When Sr3V(BO3)3 (space group R-3) is calculated with r²SCAN+U, the magnetic polarization J is 0.12 T.
We ran r2SCAN meta-GGA on TiV3Ru4 (space group Pmmm) and found that its magnetic polarization J is 0.24 T and its degree of spin polarisation at the Fermi energy is 70 %.
We ran r2SCAN meta-GGA on triiron aluminide (space group No. 223) and found that its magnetic polarization J is 1.73 T and its degree of spin polarisation at the Fermi energy is -29 %. Experimentally, Fe3Al (phase not stated) has a saturation magnetisation of 1.4 T (13 wt% Al).
When Pt$_2$Ni$_5$Co$_5$ (space group No. 12) is calculated with r2SCAN meta-GGA, the magnetic polarization J is 1.18 T and the degree of spin polarisation at the Fermi energy is -51 %.
When SnCrSr$_2$O$_6$ (space group No. 12) is calculated with r²SCAN+U, the magnetic polarization J is 0.19 T.
When C$_4$H$_{14}$Br$_2$N$_2$NiO$_6$ (space group No. 14) is calculated with r²SCAN+U+rVV10, the magnetic polarization J is 0.084 T.
When In$_3$CuSc$_{12}$ (space group No. 123) is calculated with r2SCAN meta-GGA, the magnetic polarization J is 0.19 T and the degree of spin polarisation at the Fermi energy is 69 %.